Calculations on KRbTe (No. 216) with PET-OMAD-S (machine-learned potential) yield a lowest zone-center optical phonon frequency (negative if imaginary) of 84.72 1/cm.

With r2SCAN, we obtain for Cu2GaBTe4 (No. 82) (+1% strain along [100], no Poisson relaxation) a lowest zone-center optical phonon frequency (negative if imaginary) of 63.08 1/cm.

Calculations on Zr2WIn (P4/mmm) with HSE06 yield a lowest zone-center optical phonon frequency (negative if imaginary) of 117.1 1/cm.

With PBEsol, we obtain for In5AlAs3Sb3 (No. 156) a lowest zone-center optical phonon frequency (negative if imaginary) of 24.07 1/cm.

Calculations on SnSbAs2 (No. 8) with PBEsol yield a lowest zone-center optical phonon frequency (negative if imaginary) of 70.46 1/cm, an electron-phonon coupling strength λ of 0.672 and an electron mean free path (EMFP) at 300 K of 6.868 nm.

Calculations on Ca3Cu2Zn2P4 (No. 164) (uniaxial strain ε = -4.5% along [0001]) with WC yield a lowest zone-center optical phonon frequency (negative if imaginary) of 76.99 1/cm.

Calculations on CuSbSe (No. 62) with PBEsol yield a lowest zone-center optical phonon frequency (negative if imaginary) of 27.84 1/cm.

With r2SCAN, we obtain for Ta4ZrNbW2Co4 (No. 38) (+1.5% (001) biaxial strain, out-of-plane dimension fixed) a lowest zone-center optical phonon frequency (negative if imaginary) of 72.03 1/cm.